Calculated properties

When CaPdPtSi2 in I-4m2 is calculated with r2SCAN, the Ca 3d partial density of states at the Fermi level per eV per Ca atom is 0.39, the Pd 4d partial density of states at the Fermi level per eV per Pd atom is 0.35, the Pt 5d partial density of states at the Fermi level per eV per Pt atom is 0.46 and the Si 3p partial density of states at the Fermi level per eV per Si atom is 0.46.
When YV4Fe8 in I4/mmm is calculated with r2SCAN, the Y 4d partial density of states at the Fermi level per eV per Y atom is 0.42, the V 3d partial density of states at the Fermi level per eV per V atom is 0.70 and the Fe 3d partial density of states at the Fermi level per eV per Fe atom is 0.29.
We ran r2SCAN on Sc3Cu in Immm and found that its Sc 3d partial density of states at the Fermi level per eV per Sc atom is 0.99 and its Cu 3d partial density of states at the Fermi level per eV per Cu atom is 0.14.
We ran r2SCAN on MnFe4Ru in F-43m and found that its Mn 3d partial density of states at the Fermi level per eV per Mn atom is 0.32, its Fe 3d partial density of states at the Fermi level per eV per Fe atom is 0.73 and its Ru 4d partial density of states at the Fermi level per eV per Ru atom is 0.74.
We ran r2SCAN on Rh2Ga in I4/mmm and found that its Rh 4d partial density of states at the Fermi level per eV per Rh atom is 1.67, its Ga 4s partial density of states at the Fermi level per eV per Ga atom is 0.021 and its Ga 4p partial density of states at the Fermi level per eV per Ga atom is 0.13.
We ran r2SCAN on Sc6SnGe2S3 in C2/m and found that its Sc 3d partial density of states at the Fermi level per eV per Sc atom is 0.39, its Sn 5s partial density of states at the Fermi level per eV per Sn atom is 0.002, its Sn 5p partial density of states at the Fermi level per eV per Sn atom is 0.42, its Ge 4s partial density of states at the Fermi level per eV per Ge atom is 0.002, its Ge 4p partial density of states at the Fermi level per eV per Ge atom is 0.25 and its S 3p partial density of states at the Fermi level per eV per S atom is 0.041.
We ran r2SCAN on CaAu3Al3 in P21/m and found that its Ca 3d partial density of states at the Fermi level per eV per Ca atom is 0.44, its Au 5d partial density of states at the Fermi level per eV per Au atom is 0.076 and its Al 3p partial density of states at the Fermi level per eV per Al atom is 0.32.
We ran r2SCAN on Ca3NiAl3Si2 in P-62m and found that its Ca 3d partial density of states at the Fermi level per eV per Ca atom is 0.27, its Ni 3d partial density of states at the Fermi level per eV per Ni atom is 0.24, its Al 3p partial density of states at the Fermi level per eV per Al atom is 0.32 and its Si 3p partial density of states at the Fermi level per eV per Si atom is 0.36.
We ran r2SCAN on Yb2Ni7 in R-3m and found that its Yb 5d partial density of states at the Fermi level per eV per Yb atom is 0.26, its Yb 4f partial density of states at the Fermi level per eV per Yb atom is 3.80 and its Ni 3d partial density of states at the Fermi level per eV per Ni atom is 0.86.
We ran r2SCAN on BaPt2In in P6_3/mmc and found that its Ba 5d partial density of states at the Fermi level per eV per Ba atom is 0.28, its Pt 5d partial density of states at the Fermi level per eV per Pt atom is 0.22, its In 5s partial density of states at the Fermi level per eV per In atom is 0.050 and its In 5p partial density of states at the Fermi level per eV per In atom is 0.41.
We ran r2SCAN on Y2Hf3Ge4 in P4_12_12 and found that its Y 4d partial density of states at the Fermi level per eV per Y atom is 0.74, its Hf 5d partial density of states at the Fermi level per eV per Hf atom is 1.02, its Ge 4s partial density of states at the Fermi level per eV per Ge atom is 0.009 and its Ge 4p partial density of states at the Fermi level per eV per Ge atom is 0.096.
We ran r2SCAN on Ba3Sr3Ag2Zn in Amm2 and found that its Ba 5d partial density of states at the Fermi level per eV per Ba atom is 1.07, its Sr 4d partial density of states at the Fermi level per eV per Sr atom is 0.73, its Ag 4d partial density of states at the Fermi level per eV per Ag atom is 0.025 and its Zn 3d partial density of states at the Fermi level per eV per Zn atom is 0.006.
When Zr2RuCu in P4/mmm is calculated with r2SCAN, the Zr 4d partial density of states at the Fermi level per eV per Zr atom is 0.93, the Ru 4d partial density of states at the Fermi level per eV per Ru atom is 0.35 and the Cu 3d partial density of states at the Fermi level per eV per Cu atom is 0.21.
When Ba2Pt2Al in R-3m is calculated with r2SCAN+rVV10, the Ba 5d partial density of states at the Fermi level per eV per Ba atom is 0.62, the Pt 5d partial density of states at the Fermi level per eV per Pt atom is 0.15 and the Al 3p partial density of states at the Fermi level per eV per Al atom is 0.54.
When YFeAl4 in P2_1/m is calculated with r2SCAN, the Y 4d partial density of states at the Fermi level per eV per Y atom is 0.33, the Fe 3d partial density of states at the Fermi level per eV per Fe atom is 0.73 and the Al 3p partial density of states at the Fermi level per eV per Al atom is 0.16.
When Ni2GaSe3 in Cc is calculated with r2SCAN, the Ni 3d partial density of states at the Fermi level per eV per Ni atom is 0.24, the Ga 4s partial density of states at the Fermi level per eV per Ga atom is 0.004, the Ga 4p partial density of states at the Fermi level per eV per Ga atom is 0.012 and the Se 4p partial density of states at the Fermi level per eV per Se atom is 0.043.
We ran r2SCAN on Ni2NbSn in Fm-3m and found that its Ni 3d partial density of states at the Fermi level per eV per Ni atom is 0.38, its Nb 4d partial density of states at the Fermi level per eV per Nb atom is 0.99, its Sn 5s partial density of states at the Fermi level per eV per Sn atom is 0.010 and its Sn 5p partial density of states at the Fermi level per eV per Sn atom is 0.17.
We ran r2SCAN on Ca3CuAl4 in Pmmn and found that its Ca 3d partial density of states at the Fermi level per eV per Ca atom is 0.34, its Cu 3d partial density of states at the Fermi level per eV per Cu atom is 0.12 and its Al 3p partial density of states at the Fermi level per eV per Al atom is 0.51.
When V2FePd5 in Pbam is calculated with r2SCAN, the V 3d partial density of states at the Fermi level per eV per V atom is 1.20, the Fe 3d partial density of states at the Fermi level per eV per Fe atom is 0.57 and the Pd 4d partial density of states at the Fermi level per eV per Pd atom is 0.27.
When La11Ni4In9 in Cmmm is calculated with r2SCAN, the La 5d partial density of states at the Fermi level per eV per La atom is 0.74, the La 4f partial density of states at the Fermi level per eV per La atom is 0.084, the Ni 3d partial density of states at the Fermi level per eV per Ni atom is 0.26, the In 5s partial density of states at the Fermi level per eV per In atom is 0.027 and the In 5p partial density of states at the Fermi level per eV per In atom is 0.36.
When Zr3Pd2Ga4 in C2/m is calculated with r2SCAN, the Zr 4d partial density of states at the Fermi level per eV per Zr atom is 1.10, the Pd 4d partial density of states at the Fermi level per eV per Pd atom is 0.39, the Ga 4s partial density of states at the Fermi level per eV per Ga atom is 0.026 and the Ga 4p partial density of states at the Fermi level per eV per Ga atom is 0.24.
When Ru2Si in I4/mmm is calculated with r2SCAN, the Ru 4d partial density of states at the Fermi level per eV per Ru atom is 1.14 and the Si 3p partial density of states at the Fermi level per eV per Si atom is 0.11.
We ran r2SCAN on Ag3Zn4Al2 in C2/m and found that its Ag 4d partial density of states at the Fermi level per eV per Ag atom is 0.060, its Zn 3d partial density of states at the Fermi level per eV per Zn atom is 0.008 and its Al 3p partial density of states at the Fermi level per eV per Al atom is 0.35.
We ran r2SCAN on MgNiRh4Al2 in P4/mmm and found that its Ni 3d partial density of states at the Fermi level per eV per Ni atom is 0.52, its Rh 4d partial density of states at the Fermi level per eV per Rh atom is 0.30 and its Al 3p partial density of states at the Fermi level per eV per Al atom is 0.12.